Simulation summary

Calculations on Mg3PbBaF10 (C2/m) with DFT (r2SCAN) yield a unit cell volume of 771.6 Å³ and a number of formula units Z of 4. With r²SCAN+D3(BJ), we obtain for skippenite (Bi2Se2Te) (R-3m) a unit cell volume (hexagonal axes, 15 atoms) of 462.5 Å³. With DFT (r2SCAN), we obtain for Ga5Pd5Y2 (Pmmm) a cell volume V (12 atoms) of 208.4 Å³. With DFT-PBEsol, we obtain for Cd2HgS2Se (R3m) a cell volume V (hexagonal axes) of 471.2 Å³ and a number of formula units Z of 3.